## CsRbLi₂HfSe₄ [P2, #3]
B3LYP+SOC results
remark: doubtful: it includes the strain energy of another functional's geometry
energy of mixing ΔE_mix (reference states: Cs₂Li₂HfSe₄ and Rb₂Li₂HfSe₄, both in space group C222): 0.784 meV atom⁻¹